Simulation summary

C12H11N3O3 (P-1); HSE; computed bandgap 3.50 eV
NaAg<sub>3</sub>TiS<sub>4</sub> (P-43m, cubic); HSE; computed bandgap 2.48 eV